{"formula": "La2MnO2Se2", "sg": "P-4m2", "xc": "DFT (r2SCAN)", "NN La–O separation [angstrom]": 2.37, "NN Mn–Se separation [angstrom]": 2.54}
{"formula": "MgLa₂SiO₆", "sg": "R3̄", "case": "-3.6% biaxial strain in the (0001) plane, other dimensions held", "xc": "PBEsol0", "theoretical electronic band gap [eV]": 5.88}
{"formula": "FeUI₆", "sg": "C2/m", "xc": "r²SCAN+U+rVV10 shifted to the HSE06 gap", "zero-frequency electronic refractive index": 2.11, "optical permittivity ε_opt": 4.47, "optical constant n at 589 nm": 2.21, "static electronic birefringence": 0.123, "Δn at 589 nm": 0.159, "direct-transition absorption onset at α = 1 × 10⁴ cm⁻¹ [eV]": 2.66}
{"formula": "TcP₃", "sg": "Pnma", "xc": "r²SCAN with spin–orbit coupling", "remark": "The undoped crystal's own electrons and holes change the coefficient by 10 μV/K or more up to 10¹⁹ per cm³ at 600 K and up to 10²⁰ at 900 K, and the second set's often at heavier doping and lower temperature too. Those values, of which some even have their sign reversed, hang on the gap, and on giving electrons and holes the same relaxation time. r2SCAN usually makes a gap too narrow. HSE06 gives these bands a gap of 0.90 eV", "intrinsic conductivity per unit relaxation time (σ/τ) at T = 300 K [×10¹⁸ per Ω m s]": 0.00029, "intrinsic conductivity per unit relaxation time (σ/τ) at T = 600 K [×10¹⁸ per Ω m s]": 0.093, "intrinsic conductivity per unit relaxation time (σ/τ) at T = 900 K [×10¹⁸ per Ω m s]": 0.82}
{"formula": "Y₄Mg₅Co₂", "sg": "P2/m", "xc": "DFT (r2SCAN)", "main component Vzz of the EFG tensor at Co [×10²¹ V/m²]": 3.44, "asymmetry parameter η of the Co EFG tensor": 0.34, "Co NQCC (absolute value) [MHz]": 34.9, "maximum cobalt nuclear quadrupole resonance (NQR) frequency [MHz]": 7.39}
{"formula": "Ba₀.₅Pb₀.₅Hf₀.₂₅Sn₀.₇₅O₃/BiSc₀.₇₅Lu₀.₂₅O₃ heterojunction, strained to BiSc₀.₇₅Lu₀.₂₅O₃ (001)", "xc": "a dielectric-dependent hybrid with spin–orbit coupling", "remark": "this method failed a lab check: barrier for electrons", "conduction band offset (BiSc₀.₇₅Lu₀.₂₅O₃ relative to Ba₀.₅Pb₀.₅Hf₀.₂₅Sn₀.₇₅O₃) [eV]": -0.143}
{"formula": "D019 YAl3", "sg": "P63/mmc", "xc": "DFT (r2SCAN)", "energy of the highest-frequency phonon mode [meV]": 41}
{"formula": "SnS₂/PtTeS vdW heterojunction", "xc": "r²SCAN+rVV10", "binding energy Eb [meV/Å^2]": 13.6, "interlayer distance d [angstrom]": 3.30, "interface dipole [eV]": -0.130}
{"formula": "C₂₂H₁₆CoN₁₄S₂", "sg": "P1̄", "xc": "r²SCAN+rVV10", "ΔEf [eV atom⁻¹]": 0.08}
{"formula": "rhodium trifluoride", "sg": "R3̄c", "case": "CB electrons", "xc": "HSE06 with spin–orbit coupling", "absolute Seebeck coefficient S(T = 300 K) at doping level N = 1e+18 cm⁻³ [uV/K]": -737, "absolute Seebeck coefficient S(T = 300 K) at doping level N = 1e+19 cm⁻³ [uV/K]": -539, "absolute Seebeck coefficient S(T = 300 K) at doping level N = 1e+20 cm⁻³ [uV/K]": -342, "absolute Seebeck coefficient S(T = 300 K) at doping level N = 1e+21 cm⁻³ [uV/K]": -162}
{"formula": "ordered Ga₀.₆Al₀.₄P₀.₈Sb₀.₂ (112̄0) surface", "sg": "R3m", "case": "7.9 Å film", "xc": "hybrid DFT (HSE06)", "conduction band minimum below the vacuum level [eV]": 3.97}
{"formula": "C₆H₇BrO₃", "sg": "P2₁2₁2₁", "xc": "r²SCAN+rVV10", "hull distance [meV per atom]": 347, "cohesive energy Ec [eV atom⁻¹]": 4.56, "D_calc [g/cm³]": 2.09}
{"formula": "Mg2BeS2Te", "sg": "Cmc21", "xc": "hybrid DFT (HSE06)", "D_calc [g/cm³]": 3.070, "avg. NN distance rNN [angstrom]": 2.286, "lattice parameter a [angstrom]": 11.65, "lattice parameter b [angstrom]": 7.013, "cell length c [angstrom]": 6.603, "mean Be-site bond distance (CN = 4) [angstrom]": 2.288}
{"formula": "ordered Mg₀.₅Cd₀.₅PtO₃", "sg": "R3", "xc": "DFT (PBEsol)", "frequency of the lowest Γ-point optical mode (negative values denote imaginary frequencies) [cm-1]": 107.1}
{"formula": "HfCu₄ZnAl₂", "sg": "R3̄m", "xc": "DFT (r2SCAN)", "Al 3p orbital occupancy per atom": 2.9, "mean energy of the filled aluminum 3p states measured from the Fermi level [eV]": -3.51}
{"formula": "TiNbCoNiCu₂", "sg": "P3̄m1", "case": "2 + 2 superlattice", "xc": "DFT (r2SCAN)", "mean atomic volume [A^3/atom]": 12.8}